Calculated properties

[r²SCAN] TiPd6Cu5 in Cmmm, orthorhombic: principal EFG component Vzz at the Ti site = 0.85 ×10²¹ V/m², asymmetry parameter of the electric field gradient at Ti = 0.38, absolute value of the nuclear quadrupole coupling constant of titanium = 5.06 MHz, maximum titanium nuclear quadrupole resonance (NQR) frequency = 1.07 MHz
[r²SCAN] Ti6FeGa2 in P-62m, hexagonal: ρλ along the worst axis = 23.8 ×10⁻¹⁶ Ω m², degree of spin polarization of the current = 20 %
[HSE06] Zr33.33O66.67 glass, C interstitial (remark: this method failed its lab check; a learned potential made the glass): standard deviation of the (+4/+2) charge transition level above the VBM across sites = 0.39 eV, standard deviation of the (+2/0) charge transition level above the VBM across sites = 0.23 eV, standard deviation of the (0/-2) charge transition level above the VBM across sites = 0.30 eV, standard deviation of the (-2/-4) charge transition level above the VBM across sites = 0.29 eV, standard deviation of the (+2/-1) charge transition level above the VBM across sites = 0.26 eV, standard deviation of the (+2/-2) charge transition level above the VBM across sites = 0.24 eV
[PBEsol] ordered ScNbFeSi0.5Ge1.5 in Cm, monoclinic, (100) plane strained biaxially by -0.75%: DOS within ~0.2 eV of EF = 0.699 states/eV per atom, strain energy = 1.470 meV atom⁻¹, mean in-plane stress σ∥ (positive = tensile) = -2.059 GPa